LiAg₂CuCl₆ (P1, No. 1) / r2SCAN+U / magnetic moment 0.00 Bohr magnetons per atom
RbCdAsCl₆ (P312, No. 149) / r2SCAN+rVV10 / dNN(As–Cl) 2.51 Å / dNN(Cd–Cl) 2.62 Å / dNN(Rb–Cl) 3.23 Å